Sc$_3$GaO$_6$ (R$\bar{3}$), scandium antisite on the gallium site, Wyckoff position 3b at (0, 0, 0.5), most favourable chemical potential limit for the defect; r2SCAN with HSE06 band edges (remark: further charges may be stable); formation energy at the VBM for charge state 0: 0.04 eV